DFT results

crystal  symmetry  system  functional  result  observed
rock-salt SrS  -  +3.6% equibiaxial strain in (001), other strain components zero  DFT-LDA  calculated minimum direct band gap 2.769 eV  unstrained SrS (NaCl structure, Fm-3m): smallest direct gap = 4.83 eV (2 K, at X)
B3 ZnO  -  +1.2% [110] uniaxial strain  DFT (PBEsol)  D_calc 5.720 g/cc; mean nearest-neighbor separation 1.972 angstrom; d_min(O–first shell) 1.972 angstrom; longest O bond length in the first coordination shell 1.973 angstrom; strain averaged over the two transverse directions -0.460 %  unstrained ZnO (zincite, P63mc): density = 5.68 g/cm³ (from specific gravity)
BaLiTeF  P4/nmm  (100) surface plane, 8.9 Å thick film  DFT (PBE)  surface electron affinity χ 1.88 eV  -
CsGaSbBr₇  Cm  -  DFT (r2SCAN)  total magnetic moment per atom 0.00 μ_B/atom  -
Ba₄AlSi₃  Cm  -  DFT (r2SCAN)  calculated band-gap energy 0.00 eV  -
YZnSi  I-4m2  spin polarization neglected  DFT (r2SCAN)  D_calc 5.16 g/cc; cohesive energy E_c 4.11 eV per atom; Fermi-level density of states 0.404 per eV per atom  -
beta-GaS  -  two-dimensional crystal, number of layers: 1  MACE-MPA-0+D3(BJ) (machine-learned potential)  cleaving energy 0.32 J/m^2  -
BaAg2S2  R-3m  -  r2SCAN+rVV10 with independent particles and r2SCAN+rVV10's gap, at long wavelengths  Δn(ω→0) in the IPA 0.225; long-wavelength refractive index (IPA) 2.67  -